| Formula | Space group | System | Functional | Remark | Result |
|---|---|---|---|---|---|
| Rh on BAs(001) | - | - | r2SCAN with HSE06 band edges | this method failed a lab check: a barrier's change between two contacts on one III–V crystal; this method failed a lab check: a barrier's change between two nitrides or other such compounds on Si or Ge | n-SBH 1.42 eV; p-SBH 0.34 eV |
| Ca4AuSn3 | P4/mmm | (100) slab, outermost layer Ca (out of 4 Ca), subsurface 2 Sn (out of AuSn3) and 4 Ca | r²SCAN | - | work function 2.90 eV |
| CuFe5N4 | P1 | - | r²SCAN | - | density 6.22 g/cc; decomposition energy ΔEd (compound minus competing phases) 209 meV per atom; cohesive energy 4.55 eV per atom; density of states at the Fermi level 0.41 per eV per atom |
| Sr2CoRhIn4 | Amm2 | - | r²SCAN | - | magnetic moment 0.16 μ_B/atom |
| baddeleyite-type HfO2 | - | manganese at an interstitial site | r2SCAN with HSE06 band edges | further charges may be stable | (3+/4+) defect level above the top of the valence band 0.47 eV; (3+/4+) defect level below the bottom of the conduction band 5.21 eV; (2+/3+) defect level above the top of the valence band 2.16 eV; (2+/3+) defect level below the bottom of the conduction band 3.53 eV; (+/2+) defect level above the top of the valence band 3.91 eV; (+/2+) defect level below the bottom of the conduction band 1.78 eV |
| LiCa2YSe4 | P2/m | - | r2SCAN shifted to the HSE06 gap | - | refractive index for 589 nm light polarised at an angle of 45° to the a-axis 2.46; refractive index along the b axis at 589 nm 2.49; n (λ = 589 nm, E at 26° to c) 2.55 |
| CO2 | Pbcn | at 6 GPa | r2SCAN+D3(BJ)-ATM | - | electron effective mass 0.91 m0 |
| Sc8CN3 | R-3m | - | r²SCAN | - | electron-phonon coupling parameter λep 0.27; relative contribution of the three lowest phonon branches to λ 9 %; SC transition temperature (Tc) 0.00 K; anisotropic Tc 0.00 K; electronic heat capacity coefficient renormalised by electron-phonon coupling 20 mJ/(K² mol of formula units); total DOS at the Fermi level (both spins) 0.57 per eV per atom |
| CuAu-ordered InGaSb2 | P-4m2 | - | GGA-PBEsol | - | average volume per atom 31.5 Å^3/atom |
| Ba4SnS5 | I4 | (130) slab | r2SCAN+rVV10 | - | surface semilocal EA 2.01 eV; depth of the valence band maximum below the vacuum level in semilocal DFT 4.06 eV |
| MoAsO5 | C2/c | under an applied pressure of 4 GPa | r²SCAN | - | density of electronic states g(E) within roughly 0.4 eV on either side of the Fermi level 0.248 states/eV per atom; spin polarization ratio near the Fermi energy 95.78 %; largest local spin magnetic moment μ_spin 0.907 Bohr magnetons |
| CsCuS | P6_3/mmc | - | PET-OMAD-S (machine-learned potential) | - | lowest zone-center optical phonon frequency (negative if imaginary) 52.61 cm⁻¹ |